Computed values

formula, space group, method, result
La₅InSe₄, I4/m, PBEsol, cell volume (20 atoms) 571.6 Å³
Ru4CuAl5, P4/mmm, r²SCAN, cell volume (10 atoms) 132.2 Å³
SrRuSn3, I4mm, OFR2, cell volume 253.7 Å³; number of formula units Z 2
Y₂HfZrAs₄, P2/m, r²SCAN, cell volume 176.4 Å³; number of atoms in the cell 8
W₃MoS₈, Imm2, PBE+D3(BJ), cell volume (24 atoms) 417.7 Å³
Pb2SSe, P4/mmm, PET-OMAD-S (machine-learned potential), cell volume 108.5 Å³; number of atoms in the cell 4
TaAu₅, P-62m, PET-MAD-S 1.6 (machine-learned potential), cell volume (Z = 1) 104.6 Å³
R8 Ge, R-3, r²SCAN, "cell volume (hexagonal axes, 24 atoms) 500.7 Å³; volume per atom 20.86 Å³"
Ag2Al, Pmmn, PBEsol, cell volume 97.84 Å³; number of formula units Z 2
TaNi₂Al₂Ge, I4/mmm, PET-OMat-S (machine-learned potential), cell volume 326.8 Å³; number of atoms in the cell 24
SrNiC₂, P4₁, r²SCAN, cell volume (16 atoms) 221.3 Å³
PbHg₁₅Cd₁₆O₃₂, C2/m, r2SCANh, cell volume (Z = 2) 1940 Å³; volume per atom 15.16 Å³
Cs2HfI6, Fm-3m, HSE06+D3, cell volume (Z = 4) 1490 Å³
Pt₅InAs, P4/mmm, r2SCAN+rVV10, cell volume 113.5 Å³; number of formula units Z 1; volume per atom 16.22 Å³
VW3B2, Cm, r²SCAN, cell volume (Z = 2) 142.1 Å³
CdInPS, R3m, OFR2, "cell volume (hexagonal axes, 12 atoms) 302.8 Å³; volume per atom 25.24 Å³"
WTiN, Pmn2₁, PBEsol, cell volume 70.91 Å³; number of atoms in the cell 6
Sr₂IrGe, R3m, r2SCAN+rVV10, "cell volume (hexagonal axes, 12 atoms) 389.9 Å³"
LaMg₂N₂, P-3m1, r²SCAN, cell volume (Z = 1) 71.25 Å³; volume per atom 14.25 Å³
PdPt5Sb2, Pbam, r²SCAN, cell volume 274.2 Å³; number of atoms in the cell 16
ZrTiSe₄, P-4m2, PET-MAD-S 1.6 (machine-learned potential), cell volume 139.5 Å³; number of atoms in the cell 6
LiNbMoO₆, R3, r2SCANh, cell volume (hexagonal axes) 336.4 Å³; number of formula units Z 3; volume per atom 12.46 Å³
Ag₂PbTe₃, P-3m1, r2SCAN+rVV10, cell volume (6 atoms) 162.5 Å³
CoB₂O₄, Imm2, r2SCAN+U, cell volume 235.2 Å³; number of formula units Z 4